DFT results

r2SCAN+rVV10 gives TlAgIn2Cl8 (R-3) a formation energy relative to the convex hull of 64 meV per atom, a crystal binding energy relative to isolated atoms of 3.01 eV/atom, a D_calc of 4.19 g/cc and a ΔH_f (incl. SOC) of -1.220 eV/atom.

r2SCAN+rVV10 shifted to the HSE06 gap predicts that NaNbOBr4 (#5) has a computed absorption onset relative to the band gap of 0.11 eV, an absorption threshold for vertical transitions at α = 10 μm⁻¹ of 2.85 eV, a linear absorption coefficient (direct transitions, 589 nm) of 0.00 per μm and a maximum theoretical PV efficiency for a 0.5-micrometer-thick absorber (direct absorption only) of 9.0 %.

r2SCAN+D3(BJ) gives Cu4ZrS4 (#121) an electron band mass of 0.79 mₑ.

BEEF-vdW gives K4AuI2Cl (#2) (remark: doubtful: it includes the strain energy of another functional's geometry) an E_f of -1.47 eV/atom.